RhAg2Ga8 (C2/m) by DFT (r2SCAN) => Drude plasma energy ħΩ_p 5.07 eV, rms band velocity at the Fermi level 8.00 ×10⁵ m/s, electrical resistivity times electron MFP 16.4 ×10⁻¹⁶ Ω m², minimum plasma frequency 4.03 eV, max. plasma freq. 6.08 eV, electrical resistivity times electron mean free path (ρ·λ) for transport along the best axis 11.9 ×10⁻¹⁶ Ω m²